Q: What does r²SCAN give for Hf5S8 (R-3m)?
A: The compression modulus is 83 GPa.

Q: What does r²SCAN+U give for BaLa2Mn2O7 (I4/mmm)?
A: The compression modulus is 154 GPa.

Q: What does phonons at Γ and the response to a field (r²SCAN+rVV10) give for chalcopyrite lithium indium diselenide?
A: The DC dielectric constant specified in the AMSET settings is 8.2 and the effective polar phonon energy is 28 meV.

Task: estimate the r²SCAN result for K2ZrAs2O6 (P-3m1).
Answer: m* of holes parallel to the (001) plane 1.5 mₑ and c-axis hole effective mass 1.9 mₑ

Task: estimate the HSEsol result for Sc2InN3 (Immm).
Answer: calculated lowest direct bandgap 2.817 eV

Task: estimate the r²SCAN with HSE06 band edges result for a-HfO2 with a largely disordered BeW metal gate (remark: a learned potential made the glass; doubtful).
Answer: p-type barrier height 4.094 eV

Q: What does r²SCAN give for Zr5Ru (C2/m)?
A: The C11 is 185 GPa, the C12 is 75.5 GPa, the C13 is 68.6 GPa, the C22 is 184 GPa, the C23 is 59.1 GPa and the C33 is 156 GPa.

Q: What does r²SCAN give for the (100) surface of YPdSi2 (Pnma) (terminated by half a plane of Pd, with Y beneath)?
A: The E_vac − EF is 3.60 eV.

Q: What does r²SCAN+rVV10 give for C9H13NOS2 (P2_1/m)?
A: The N quadrupolar coupling magnitude is 2.85 MHz and the highest N NQR frequency is 2.28 MHz.

Q: What does r²SCAN+rVV10 shifted to the HSE06 gap give for Cu2SiTe3 (Fdd2)?
A: The refractive index along the a axis at 589 nm is 3.28, the index of refraction for b-polarized light (589 nm) is 3.52 and the n (E ∥ c, λ = 589 nm) is 3.55.

Q: What does r²SCAN give for TiV2MoN2 (Imm2)?
A: The cell volume per atom is 11.2 A^3/atom.

Q: What does r²SCAN give for Zn2Al2S5 (P2_1)?
A: The Zn a-axis RMS displacement at 298 K is 0.109 Å, the r.m.s. amplitude of vibration of zinc parallel to the b axis at 298 K is 0.107 Å, the u_rms,∥c(Zn, 298 K) is 0.108 Å, the Al a-axis RMS displacement at 298 K is 0.093 Å, the r.m.s. amplitude of vibration of aluminum parallel to the b axis at 298 K is 0.094 Å and the u_rms,∥c(Al, 298 K) is 0.092 Å.

Task: estimate the r²SCAN result for CuAu5Zn8 (I-4).
Answer: average QTAIM atomic volume of Cu 14.7 Å3, average QTAIM atomic volume of Au 21.4 Å3 and average QTAIM atomic volume of Zn 12.6 Å3

Q: What does r²SCAN with HSE06's shift give for amorphous Hf84Al16 oxide (remark: a learned potential made the glass)?
A: The calculated Tauc gap is 5.490 eV and the index of refraction at 633 nm is 2.049.

Q: What does r²SCAN give for MgHf2Ni2 (P4/mbm)?
A: The calculated E_gap with SO coupling is 0.00 eV.

Q: What does r²SCAN+rVV10 give for TaNbGe2As6 (R-3m)?
A: The total magnetic moment per atom is 0.00 μB/atom.